First-principles data

We ran DFT-r2SCAN on Hf2FeAl3 (R-3m) and found that its magnetisation μ_0M is 0.22 T and its Fermi-level spin polarization is 7 %.
We ran r²SCAN+U on orthorhombic Bi3FeO6 (Cmc21, orthorhombic) and found that its energy separation to the next valence band of the same spin is 0.17 eV.
When cubic Mg2SiO4 (Fd-3m, cubic) is calculated with DFT-r2SCAN, the most intense Raman peak is 833 1/cm, the percentage share of the strongest Raman line in the spectrum's area is 54, the scattering efficiency per unit path length and solid angle of the strongest Raman peak is 17 ×10⁻⁹ per cm per sr, the total Raman scattering efficiency is 32 ×10⁻⁹ per cm per sr and the average electronic permittivity ε_el is 2.90.
We ran DFT-HSE06 on a S dopant on a F site in tetragonal LaOF and found that its E(+2/+1) - E_VBM is 1.03 eV, its E_CBM - E(+2/+1) is 5.33 eV, its E(+1/-1) - E_VBM is 2.05 eV and its E_CBM - E(+1/-1) is 4.31 eV.
When hexagonal Mg3RuIr2Sn3 (P-62m, hexagonal) is calculated with DFT-r2SCAN, the Ru 4d partial density of states at the Fermi level per eV per Ru atom is 0.70, the Ir 5d partial density of states at the Fermi level per eV per Ir atom is 0.53, the Sn 5s partial density of states at the Fermi level per eV per Sn atom is 0.069 and the Sn 5p partial density of states at the Fermi level per eV per Sn atom is 0.48.
When triclinic HgGaAlS3Se (P1, triclinic) ((010) plane strained biaxially by -3%) is calculated with MVS, the calculated minimum direct energy gap is 2.722 eV.
When orthorhombic Cu2Au5Al (Pbam, orthorhombic) is calculated with DFT-r2SCAN, the imaginary part of the interband dielectric function at 0.5 eV is 139, the imaginary part of the interband dielectric function at 0.75 eV is 45, the imaginary part of the interband dielectric function at 1 eV is 21, the imaginary part of the interband dielectric function at 1.25 eV is 13, the imaginary part of the interband dielectric function at 1.5 eV is 8.2 and the imaginary part of the interband dielectric function at 2 eV is 6.4.
When a Pb dopant on an Al site (11-fold site) in δ-Pd2Al3 (P-3m1, trigonal) (site fraction 1/27) is calculated with DFT-r2SCAN, the substitution energy E_sub is 1.70 eV.
When KCeAgTe4 (Pmmn) is calculated with r²SCAN+rVV10, the average QTAIM charge of K is 0.79 e, the average QTAIM charge of Ag is 0.13 e, the average QTAIM charge of Ce is 1.65 e and the average QTAIM charge of Te is -0.64 e.
When rhombohedral PbY2ZrO6 (R3, rhombohedral) is calculated with DFT-r2SCAN, the E_f is -3.25 eV per atom.
We ran DFT-r2SCAN on tetragonal Cr2W10N13 (P4/mbm, tetragonal) and found that its incompressibility is 338 GPa.
As measured, unstrained Co0.6Ni0.4 (alloy, Fm-3m) has a saturation moment per atom of 1.33 μB. We ran DFT-r2SCAN on tetragonal Co3Ni2 (P4/mmm, tetragonal) ((110) plane strained biaxially by +2.25%) and found that its total magnetic moment per atom is 1.38 Bohr magnetons per atom.